ZrAsSe (space group Immm, #71); DFT-r2SCAN; conventional cell volume 247.8 Å³; number of formula units Z 4
TiTaB (space group Cmcm, #63); DFT-r2SCAN; conventional cell volume (Z = 4) 157.6 Å³
TiIrAgCu (space group F-43m, #216); rMS-RPBEl; conventional cell volume (16 atoms) 233.2 Å³
BaMg2FeH8 (space group P-3m1); DFT-HSE06; conventional cell volume 122.0 Å³; number of formula units Z 1
Pt4S6TeSe (space group Cm, #8); rev-vdW-DF2; conventional cell volume 465.1 Å³; number of formula units Z 2
V5RuSi2 (space group P-4m2, #115); DFT-r2SCAN; conventional cell volume 101.5 Å³; number of formula units Z 1
Pt3C (space group P6322); rSCAN; conventional cell volume (Z = 2) 108.0 Å³
RbCeS2 (space group R-3m); DFT-r2SCAN; conventional cell volume (hexagonal axes, Z = 3) 361.8 Å³; volume per atom 30.15 Å³
HfZrTiSeS5 (space group Cm, #8); HSE06+D3(BJ); conventional cell volume (18 atoms) 372.1 Å³; volume per atom 20.67 Å³
double perovskite strontium aluminum tantalate (space group Fm-3m, #225); MS2; conventional cell volume 469.6 Å³; number of atoms in the cell 40
KCdCO3Cl (space group P-6m2, #187); PBEsol+D3(BJ); conventional cell volume (7 atoms) 110.5 Å³
Sc2ZrO (space group Cmmm, #65); DFT-PBEsol; conventional cell volume (Z = 2) 136.1 Å³
Hf2Zr2Hg2C3 (space group P-3m1, #164); DFT-r2SCAN; conventional cell volume (Z = 1) 143.5 Å³
FrBiO2 (space group C2/c); r2SCAN+rVV10; conventional cell volume (Z = 4) 396.3 Å³
CuAlCl4 (space group Pbca); HSE06+D3; conventional cell volume (Z = 8) 1137 Å³; volume per atom 23.69 Å³
Rb2Te3 (space group Pnma); r2SCAN+rVV10; conventional cell volume 799.4 Å³; number of atoms in the cell 20
TlCu2Br3 (space group Cmcm); r2SCAN+rVV10; conventional cell volume (Z = 4) 624.2 Å³
Cs4MgI3Br3 (space group R3c); DFT-r2SCAN; conventional cell volume (hexagonal axes, Z = 6) 3063 Å³; volume per atom 46.41 Å³
FeRh4Si2 (space group R-3m); PET-OMat-S (machine-learned potential); conventional cell volume (hexagonal axes, Z = 3) 292.2 Å³; volume per atom 13.91 Å³
Ga5Al3N3As5 (space group P3m1, #156); DFT (LDA); conventional cell volume 281.1 Å³; number of formula units Z 1
CuInSi2SbAs3 (space group P1, #1); DFT-r2SCAN; conventional cell volume 189.4 Å³; number of formula units Z 1
BaMoPO6 (space group P312, #149); DFT-PBEsol; conventional cell volume (Z = 1) 121.7 Å³
niobia (space group Pmm2, #25); PET-OMat-S (machine-learned potential); conventional cell volume (14 atoms) 182.6 Å³
ZrTa2C3 (space group C2/c, #15); DFT-r2SCAN; conventional cell volume 280.7 Å³; number of formula units Z 4; volume per atom 11.70 Å³
Cu3AgIn2 (space group P1, #1); r2SCAN+rVV10; conventional cell volume (Z = 1) 94.63 Å³; volume per atom 15.77 Å³
GaPoI (space group Pnnm, #58); r2SCAN+rVV10; conventional cell volume 428.4 Å³; number of atoms in the cell 12; volume per atom 35.70 Å³
Ca4Pt (space group I4/mmm, #139); DFT-r2SCAN; conventional cell volume (10 atoms) 364.3 Å³
BaIn2B2O7 (space group Cmcm); DFT-r2SCAN; conventional cell volume 679.0 Å³; number of atoms in the cell 48
RbMn2F6 (space group Imma); r2SCAN+U; conventional cell volume 584.3 Å³; number of formula units Z 4
half-Heusler yttrium platinum antimonide; DFT-HSE06; conventional cell volume (12 atoms) 282.8 Å³; volume per atom 23.57 Å³
Ga4BAs4Sb (space group R3m, #160); DFT-PBEsol; conventional cell volume (hexagonal axes) 659.7 Å³; number of formula units Z 3
LaSeO3F (space group P21/m, #11); DFT-r2SCAN; conventional cell volume 233.8 Å³; number of formula units Z 2